DFT results

LaZn2Ge2 (space group I4/mmm)
functional: r2SCAN meta-GGA
absorption of a small sphere in water (400 to 700 nm): 12 μm²/μm³
absorption of a small sphere in water (700 to 1350 nm): 4.5 μm²/μm³

Bi2InGaO6 (space group P21/c)
functional: r2SCAN meta-GGA
elastic constant (C11): 251 GPa
elastic constant (C12): 129 GPa
elastic constant (C13): 130 GPa
elastic constant (C22): 216 GPa
elastic constant (C23): 117 GPa
elastic constant (C33): 242 GPa

CaAl2O4 (space group P2_1/m, #11), H in an interstitial position (H_i)
functional: DD-RSH-CAM
transition level above valence band (+1/-1): 5.35 eV
transition level below conduction band (+1/-1): 3.42 eV

Cd2HgSe3 (space group Cc, #9), +1.5% biaxial strain parallel to (001)
functional: Stillinger-Weber (force field)
lowest optical phonon at the zone centre (negative if imaginary): 59.93 cm⁻¹

NaTl2AsCl6 (space group R-3)
functional: r2SCAN+rVV10
hole mass (in the ab plane): 8.0 m_e
hole mass (along c): 2.1 m_e

FeNi3 (space group Pmmn, #59)
functional: r2SCAN meta-GGA
elastic constant (C11): 396 GPa
elastic constant (C12): 113 GPa
elastic constant (C13): 122 GPa
elastic constant (C22): 347 GPa
elastic constant (C23): 161 GPa
elastic constant (C33): 352 GPa

RhPtSn2 (space group Pmc2_1, #26)
functional: r2SCAN meta-GGA
mean Bader charge (Rh): -0.68 e
mean Bader charge (Pt): -0.90 e
mean Bader charge (Sn): 0.79 e

PdPt4Ag4 (space group I4/mmm)
functional: r2SCAN meta-GGA
states at the Fermi level per eV per atom of its element (Pd 4d): 0.46
states at the Fermi level per eV per atom of its element (Pt 5d): 0.87
states at the Fermi level per eV per atom of its element (Ag 4d): 0.094